Simulation summary

Q: What does r²SCAN give for Tl/CdSe(10-10)?
A: The interfacial energy is 0.09 J/m^2.

Q: What does r²SCAN give for Sr2Pd4CuGe3 [P-4m2]?
A: The modulus of rigidity (G) is 25.6 GPa, the Young's modulus E is 70.4 GPa, the ν is 0.38, the calculated density is 7.54 g/cm^3, the bulk modulus B is 95.0 GPa and the universal anisotropy index A^U is 1.0.

Q: What does r2SCAN+rVV10 give for InGaS3 [Cmc21]?
A: The S 3p electron count per atom (filled states) is 4.6 and the centre of gravity of the occupied S 3p states with respect to the top of the valence band is -2.09 eV.

Task: estimate the r2SCAN+SOC result for CrMn4Ga [C2/m].
Answer: MAE/V 0.26 MJ/m³ and MCA energy 0.028 meV per magnetic atom